formula	space group	functional	remark	result
BaAuAl	Pnma	PBEsol	-	volume of the unit cell (12 atoms) 332.8 Å³
C<sub>4</sub>Mo<sub>2</sub>TaW	P3m1	MACE-MPA-0 (machine-learned potential)	-	volume of the unit cell (8 atoms) 84.79 Å³
Ac<sub>2</sub>AlCrO<sub>6</sub>	P4/mmm	r2SCAN+rVV10	not the ground state	volume of the unit cell (10 atoms) 117.7 Å³; volume per atom 11.77 Å³
HfZrO4	P21/m	PBEsol	-	volume of the unit cell 132.3 Å³; number of atoms in the cell 12; volume per atom 11.03 Å³
Al<sub>2</sub>CoCu	P4/mmm	PBEsol	-	volume of the unit cell 48.06 Å³; number of formula units Z 1; volume per atom 12.02 Å³
Al3P2As	P3m1	PET-MAD-S 1.6 (machine-learned potential)	-	volume of the unit cell 127.8 Å³; number of atoms in the cell 6
AlInGa4As6	Cm	MACE-MPA-0 (machine-learned potential)	-	volume of the unit cell (Z = 2) 590.0 Å³
C<sub>6</sub>Hf<sub>4</sub>Nb<sub>3</sub>W	P1	PET-OMAD-S (machine-learned potential)	-	volume of the unit cell 181.4 Å³; number of atoms in the cell 14
AuNi<sub>8</sub>PdV<sub>2</sub>	P-4m2	MACE-MPA-0 (machine-learned potential)	-	volume of the unit cell (Z = 1) 148.1 Å³
InN<sub>5</sub>Sc<sub>2</sub>Y<sub>2</sub>	Imm2	PBEsol	-	volume of the unit cell (20 atoms) 254.8 Å³; volume per atom 12.74 Å³
Cu<sub>2</sub>O<sub>6</sub>WZr	R-3	PET-MAD-S 1.6 (machine-learned potential)	-	volume of the unit cell (hexagonal axes, 30 atoms) 336.1 Å³
GeNi<sub>2</sub>Si	Pmc2<sub>1</sub>	HSE06	-	volume of the unit cell 99.91 Å³; number of formula units Z 2
SrMgNi4	F-43m	r2SCAN	-	volume of the unit cell 356.4 Å³; number of atoms in the cell 24
Al<sub>3</sub>Nb<sub>4</sub>	P6/mmm	PBEsol	-	volume of the unit cell (Z = 1) 115.1 Å³
Al<sub>2</sub>Ga<sub>3</sub>InN<sub>6</sub>	Pm	PBE	-	volume of the unit cell (Z = 1) 144.3 Å³; volume per atom 12.02 Å³
Ir<sub>2</sub>MgMn	P4/mmm	r2SCAN	-	volume of the unit cell 56.84 Å³; number of atoms in the cell 4
CuMg2GaSe4	I-42m	r2SCAN	-	volume of the unit cell (Z = 2) 384.3 Å³; volume per atom 24.02 Å³
La6Al3Ga2Ge	C2	HSE06	-	volume of the unit cell 689.5 Å³; number of formula units Z 2
CsTl2H3F6	C2/m	r2SCAN	-	volume of the unit cell 490.1 Å³; number of formula units Z 2; volume per atom 20.42 Å³
AlCdInO<sub>4</sub>	Imma	PBEsol	-	volume of the unit cell 338.1 Å³; number of atoms in the cell 28
PdPt<sub>3</sub>S<sub>4</sub>	Pmmm	r2SCAN	-	volume of the unit cell (Z = 1) 149.8 Å³; volume per atom 18.72 Å³
CuLuSSe	I4<sub>1</sub>md	PBE	-	volume of the unit cell 332.5 Å³; number of atoms in the cell 16
In4BNP4	R3m	N12	-	volume of the unit cell (hexagonal axes, Z = 3) 605.5 Å³; volume per atom 20.18 Å³
In3AsSb2	P3m1	PBEsol	-	volume of the unit cell (Z = 1) 195.0 Å³
Al<sub>10</sub>Ni<sub>3</sub>Rh<sub>2</sub>	P4/mmm	PBE	-	volume of the unit cell 240.4 Å³; number of formula units Z 1; volume per atom 16.03 Å³
N<sub>4</sub>SiTi<sub>2</sub>	Cmmm	r2SCAN	-	volume of the unit cell 280.3 Å³; number of formula units Z 4
Sr2SnZrO6	I4/m	MACE-MPA-0 (machine-learned potential)	-	volume of the unit cell 280.7 Å³; number of formula units Z 2
BeCY	P6<sub>3</sub>/mmc	r2SCAN	-	volume of the unit cell (6 atoms) 73.44 Å³
B<sub>3</sub>InSb<sub>4</sub>	R3m	r2SCAN	-	volume of the unit cell (hexagonal axes, 24 atoms) 539.0 Å³
Ca<sub>2</sub>DyS<sub>3</sub>	P-3m1	HSE06	-	volume of the unit cell (Z = 1) 140.8 Å³
Ni<sub>3</sub>Se<sub>2</sub> (trinickel diselenide)	Cmcm	SOGGA	-	volume of the unit cell 264.5 Å³; number of atoms in the cell 20
Cr<sub>2</sub>Se<sub>3</sub> (dichromium triselenide)	R-3c	r2SCAN+rVV10	-	volume of the unit cell (hexagonal axes, Z = 6) 593.7 Å³